Calculated properties

pyrite-type platinum diarsenide by vdW-DF2 => elastic constant C33 205 GPa, elastic constant C44 48.7 GPa, elastic constant C66 48.7 GPa
tetragonal BaSrAg intermetallic [No. 107] by HSE => elastic constant C33 28.63 GPa, elastic constant C44 8.87 GPa, Poisson's ratio (Hill average) 0.264, longitudinal speed of sound in a polycrystal 2.520 km/s, transverse speed of sound in a polycrystal 1.427 km/s, elastic Debye temperature 135.9 K
SrAl2S4 [I422] by GGA-PBEsol => elastic constant C33 126.7 GPa, elastic constant C44 25.24 GPa, Poisson's ratio (Hill average) 0.241, longitudinal speed of sound in a polycrystal 5.106 km/s, transverse speed of sound in a polycrystal 2.982 km/s, elastic Debye temperature 347.4 K
tetragonal Ti<sub>5</sub>Rh<sub>4</sub>Pd intermetallic [No. 123] by GGA-PBEsol => elastic constant C33 260.5 GPa, elastic constant C44 56.48 GPa, Poisson's ratio (Hill average) 0.381, longitudinal speed of sound in a polycrystal 5.576 km/s, transverse speed of sound in a polycrystal 2.445 km/s, elastic Debye temperature 336.4 K
L12 AuCu<sub>3</sub> by rev-vdW-DF2 => elastic constant C33 185 GPa, elastic constant C44 67.2 GPa, elastic constant C66 67.2 GPa; vs measured: C44 66.3 GPa (fcc, single crystal, ordered)
hexagonal Ti<sub>2</sub>GaN (titanium gallium nitride) [No. 194] by vdW-DF3-opt2 => elastic constant C33 287 GPa, elastic constant C44 125 GPa, elastic constant C66 113 GPa
tetragonal TaHfRu<sub>6</sub> intermetallic [No. 123] by GGA-PBEsol => elastic constant C33 373.7 GPa, elastic constant C44 151.1 GPa, Poisson's ratio (Hill average) 0.319, longitudinal speed of sound in a polycrystal 5.593 km/s, transverse speed of sound in a polycrystal 2.882 km/s, elastic Debye temperature 393.2 K
rhombohedral ScCo<sub>2</sub>Ga<sub>4</sub> intermetallic [No. 166], in the unit cell of ScIr<sub>2</sub>Ga<sub>4</sub> by r²SCAN => elastic constant C33 138.4 GPa, elastic constant C44 32.57 GPa, Poisson's ratio (Hill average) 0.307, longitudinal speed of sound in a polycrystal 4.393 km/s, transverse speed of sound in a polycrystal 2.318 km/s, elastic Debye temperature 306.1 K